Task: estimate the r2SCAN result for alpha-europium(II) metaborate (remark: the magnetic order is undecided).
Answer: total magnetic moment 7.0 μB per formula unit

Q: What does HSE06+D3 give for Bi2S2IBr (P2_1/m)?
A: The total magnetic moment per formula unit is 0.00 μB.